Computed values

rocksalt YbS / DFT-r2SCAN / modulus of elasticity in shear 55.5 GPa / elastic modulus (E) 131 GPa / Poisson ratio (ν) 0.18 / density ρ 7.94 g/cm³ / bulk modulus (K) 67.7 GPa / universal elastic anisotropy index 0.59; vs lab value: density 7.38 g/cm³, bulk modulus 72 GPa (298 K)